Calculated properties

When Ag2Mg2Sn in P4/mbm is calculated with r2SCAN, the formation energy is -0.10 eV/atom.
We ran r²SCAN shifted to the HSE06 gap on N4Na2NbP in I-4 and found that its onset of direct absorption at 1 per μm is 4.01 eV, its calculated onset above band gap is 0.41 eV, its onset of direct absorption at 10 per μm is 4.11 eV, its direct absorption at 589 nm is 0.00 per μm and its efficiency of an ideal solar cell 0.5 μm thick by direct absorption is 0.0 %.
When Ag3Ca4Mg in P4/mmm is calculated with r2SCAN, the elastic constant (C11) is 54.3 GPa, the elastic constant (C12) is 23.3 GPa, the elastic constant (C13) is 28.3 GPa, the elastic constant (C33) is 48.3 GPa, the elastic constant (C44) is 13.3 GPa and the elastic constant (C66) is 9.9 GPa.
We ran r2SCAN on AsSc4SeTe2 in P2/m and found that its bulk modulus is 76 GPa.
We ran r²SCAN+rVV10 on MgS2Y4 in Cmcm and found that its resistivity times mean free path along worst axis is 54.9 ×10⁻¹⁶ Ω m² and its spin polarisation of current is 20 %.
We ran r2SCAN on Al2Au5Ga2 in P-1 and found that its width of hyperbolic range is 0.00 eV and its mean interband ε2 from 800 to 2500 nm is 52.
When Ag2Pd8Sc in C2/m is calculated with r2SCAN, the field gradient Vzz (Sc) is 0.36 ×10²¹ V/m², the field gradient's asymmetry (Sc) is 0.02, the quadrupole coupling size (Sc) is 1.92 MHz, the highest NQR line (Sc) is 0.412 MHz, the field gradient Vzz (Ag) is -0.93 ×10²¹ V/m² and the field gradient's asymmetry (Ag) is 0.37.
We ran r²SCAN+rVV10 on P3221 SiO2(10-10) on top of P21/c TaON(100) and found that its shortest distance across is 1.64 Å.
We ran r2SCAN on C3N2Zr5 in R-3m and found that its nearest neighbours (Zr–C) is 2.29 Å and its nearest neighbours (Zr–N) is 2.34 Å.
We ran r2SCAN on GaNi3Sc3 in Cmcm and found that its reflectance (450 nm) is 50 %, its reflectance (550 nm) is 49 %, its reflectance (633 nm) is 52 % and its reflectance (650 nm) is 52 %.
When Al4La2O9 in Pbam is calculated with r2SCAN, the bulk modulus is 136 GPa.
We ran LDA on the As2HfNi2(11-20) surface in P-3m1 (3.9 Å thick layer) and found that its density of states within about 0.2 eV of the Fermi level is 0.754 states/eV per atom.
When Sb on In's site in In3AlSb4 in I-42m (site 4d at 0 0.5 0.25) is calculated with r²SCAN+rVV10 with HSE06 band edges (remark: further charges may be stable), the transition level above valence band (+2/+1) is 0.27 eV, the transition level below conduction band (+2/+1) is 0.56 eV, the transition level above valence band (+1/0) is 0.65 eV and the transition level below conduction band (+1/0) is 0.18 eV.
When Si0.559N0.441:H glass (32 at.% H, ρ = 1.903 g/cm³) is calculated with r2SCAN (remark: a learned potential made the glass), the static dielectric constant is 6.14.
When electrons in the conduction band of B1 lanthanum arsenide is calculated with r²SCAN with spin–orbit coupling (remark: The undoped crystal's own electrons and holes change the coefficient by 10 μV/K or more up to 10¹⁹ per cm³ at 300 K, up to 10²⁰ at 600 K and up to 10²⁰ at 900 K, and the second set's often at heavier doping and lower temperature too. Those values hang on the overlap, and on giving electrons and holes the same relaxation time. r2SCAN can close a real gap. HSE06 gives these bands no gap), the highest power factor over relaxation time (300 K) is 6.8 ×10¹⁰ W/(m K² s), the highest power factor over relaxation time (600 K) is 20 ×10¹⁰ W/(m K² s) and the highest power factor over relaxation time (900 K) is 36 ×10¹⁰ W/(m K² s).
When the (110) surface of Ti5NiGa4 in P4/mmm (5.9 Å film) is calculated with r²SCAN+rVV10 (remark: doubtful), the density of states within about 0.2 eV of the Fermi level is 1.027 states/eV per atom.